Simulation summary

[DFT-r2SCAN] CuBS2 (P21), at 300 K: κ_L along a = 2.2 W/m·K, phonon thermal conductivity along b = 2.0 W/m·K, LTC along the c-axis = 2.1 W/m·K
[DFT-r2SCAN] hexagonal perovskite Ba₅Nb₄O₁₅, at T = 600 K: lattice heat conductivity = 1.7 W/m·K, κ_L (isotopically pure) = 1.7 W/m·K, polycrystalline lattice thermal conductivity (100 nm grain size) = 1.6 W/m·K, lattice thermal diffusivity α_L = 0.63 mm²/s, C_V/V = 2.70 MJ/(m³ K), heat-capacity-weighted anharmonic linewidth (% of frequency) = 6.3
[DFT-r2SCAN] chalcopyrite MgP₂Sn, at T = 600 K: κ_L along a = 8.3 W/m·K, phonon thermal conductivity along b = 8.3 W/m·K, LTC along the c-axis = 9.7 W/m·K
[DFT-r2SCAN] NbO₂ (P2₁/c, no. 14), at T = 600 K: lattice heat conductivity = 4.5 W/m·K, κ_L (isotopically pure) = 4.5 W/m·K, polycrystalline lattice thermal conductivity (100 nm grain size) = 3.8 W/m·K, lattice thermal diffusivity α_L = 1.4 mm²/s, C_V/V = 3.27 MJ/(m³ K), heat-capacity-weighted anharmonic linewidth (% of frequency) = 4.4